Computed values

At the r2SCAN+rVV10 level, C₁₃H₁₁CuN₃O₅S (#1) shows a rigidity modulus of 5.3 GPa, a Young's modulus of 13.9 GPa, a ν of 0.32, a calculated density of 1.81 g/cm^3, a bulk modulus of 12.1 GPa and a universal elastic anisotropy index of 1.3.
According to DFT-r2SCAN, SnPbAuI₇ (#1) has a lowest optical phonon frequency at Γ (imaginary shown as negative) of 18.80 cm^-1.
At the r2SCAN+DMFT at 600 K with a fixed double counting level, Co₂B (#140) shows a relative change in resistivity for a tenfold reduction in the assumed scattering rate of 46 %.
According to DFT-HSE06, CaAgAsO₄ (#63) has a computed energy band gap of 3.17 eV.
At the DFT-r2SCAN level, Ba₃Mg₄Ge₄ (#71) shows a bulk modulus of 44 GPa.
At the r2SCAN with HSE06 band edges level, C on P's site in CdSiAsP (I212121) (in the growth that favours it most) shows an E_f(q = +1, EF = E_VBM) of 3.10 eV, an E_f(q = 0, EF = E_VBM) of 2.93 eV and an E_f(q = -1, EF = E_VBM) of 2.95 eV.
At the DFT-r2SCAN level, CuMg₄O₅ (#139) shows a shortest Mg–O bond length of 2.05 Å and a shortest Cu–O bond length of 2.08 Å.
At the DFT-HSE06 level, LaAcAl₂O₆ (#225) shows a computed energy band gap of 5.18 eV.
At the DFT-r2SCAN level, Ba2In3Ge (Cm) shows a R(450 nm) of 54 %, a R(550 nm) of 51 %, a R(633 nm) of 50 % and a R(650 nm) of 50 %.
At the r2SCAN+rVV10 level, Ba₂ZrO₄(001)/cubic SrZrO₃(100) shows a separation work of 2.66 J/m², a minimum interfacial distance of 2.12 Å and a dipole-induced potential shift at the interface of -1.12 eV.
According to DFT-r2SCAN, La₂Rh₄Sn₃Sb (#115) has an interband contribution to ε2 at 3 eV of 9.1 and an interband contribution to ε2 at 5 eV of 7.4.
At the DSH level, BaSrNb₄O₁₂ (#10) (-2.4% equibiaxial strain in (100)) shows a computed energy band gap of 5.38 eV. As measured, unstrained Ba0.5Sr0.5Nb2O6 (alloy, P4bm) has an optical gap of 3.4 eV (indirect, with tail to 2.6 eV, photoelectrolysis quantum efficiency).